Q: What does r2SCAN give for a neutral Ga vacancy in Ir2MnGa (Fm-3m) (Ga-rich)?
A: The unrelaxed defect formation energy is 3.05 eV and the net moment change is 0.0 μ_B.